compound; space group; system; method; remark; result
BaNbVO6; P3, No. 143; -; DFT-r2SCAN; -; "maximum phonon frequency 836 1/cm; zone-center wavenumber ν_LO of the highest longitudinal mode 836 1/cm; average phonon frequency ⟨ω⟩ 364 1/cm; Debye temperature Θ_D based on the mean phonon frequency ⟨ω⟩ 699 K; largest gap in the vibrational density of states (VDOS) 21 1/cm; energy of zero-point lattice vibrations 67.8 meV atom⁻¹"
wurtzite BAs; P63mc; (10-11) surface, ending in B over As, from the bulk band edges; DFT-HSE06; -; surface electron affinity χ 3.17 eV
Mg2(BO3)F; R-3c, No. 167; -; DFT-r2SCAN; -; "average Bader volume of Mg 5.2 Å^3; average Bader volume of B 1.7 Å^3; average Bader volume of O 19.9 Å^3; average Bader volume of F 20.9 Å^3"
LaPdHgGa2; F222; -; r2SCAN+SOC; -; density of states within about 0.4 eV of the Fermi energy 0.560 states/eV per atom
Mg2HfIn4; Cmmm, No. 65; -; DFT-r2SCAN; -; ρλ along the worst axis 27.5 ×10⁻¹⁶ Ω m²
amorphous HfAl2O5; -; Zr on Al's site, mean over sites; DFT-HSE06; "this method failed its lab check; a learned potential made the glass"; "(0/+1) donor level above the valence band 4.72 eV; (0/+1) donor level below the conduction band 1.01 eV; (−1/0) acceptor level above the valence band 4.93 eV; (−1/0) acceptor level below the conduction band 0.80 eV; (−1/+1) transition level above the valence band 4.83 eV; (−1/+1) transition level below the conduction band 0.91 eV"
ScPt2Zn4; P42/mnm; -; DFT-r2SCAN; -; "intensity reflection coefficient at 450 nm 53 %; intensity reflection coefficient at 550 nm 53 %; intensity reflection coefficient at 633 nm 61 %; intensity reflection coefficient at 650 nm 62 %"
Hf2NbZn6; P6/mmm, No. 191; -; DFT-r2SCAN; metallic, and in good metals electrons carry most of the heat; "K/G 1.56; longitudinal sound velocity 4.99 km/s; shear-wave speed c_s 2.93 km/s; average sound velocity 3.25 km/s; Θ_D 383 K; glass limit of κ_lat 0.95 W/mK"